First-principles data

Ag3SiP7 (P2_1/m, monoclinic) by r2SCAN → Pugh ratio (K/G) 2.00, longitudinal sound velocity 5.39 km s⁻¹, shear wave velocity 2.95 km s⁻¹, average elastic wave velocity vm 3.29 km s⁻¹, TD 369 K, minimum lattice thermal conductivity κ_min 0.89 W/mK
Sr2BiH2 (I4/mmm) by PBEsol → theoretical VBM–CBM gap 0.0 eV
InIrRhMg (F-43m, cubic) by r2SCAN → bare intraband plasma frequency ħω_p 6.04 eV, lowest plasmon frequency 14.97 eV, Q_LSP (−ε′/ε″) at 633 nm 0.23, absorptance averaged over the solar spectrum in the opaque limit 40 %, daylight transmission at 10 nm thickness 30 %, mean interband ε″ (800–2500 nm) 17
C6H8FNO2 (P4_1, tetragonal) by r2SCAN+rVV10 → distance to the convex hull 366 meV/atom, cohesive energy per atom 4.55 eV/atom, mass per unit volume 1.67 g/cm^3
In3RhZr12 (P4/mmm, tetragonal) by r2SCAN → bulk resistivity times mean free path along the axis where the product is largest 32.4 ×10⁻¹⁶ Ω m²
Ag3MgCa2 (P6_3/mmc, hexagonal) by r2SCAN → electronic DOS at the Fermi energy 0.59 per eV per atom
Sc3N2Se (P63/mmc) by r2SCAN → average volume per atom 14 A^3/atom
Ca2Ba3As4 (C2/m, monoclinic) by r2SCAN+rVV10 → main component Vzz of the EFG tensor at Ca -2.34 ×10²¹ V/m², EFG asymmetry (Ca) 0.59, Ca quadrupolar coupling magnitude 2.31 MHz, position of the highest-frequency peak in the calcium NQR spectrum 0.476 MHz